First-principles data

MgO4TiZn (space group Imma, no. 74)
functional: r2SCAN
unit cell volume (Z = 4): 297.6 Å³
volume per atom: 10.63 Å³

CdAlPS (space group I212121)
functional: r2SCANh
unit cell volume: 360.0 Å³
number of atoms in the cell: 16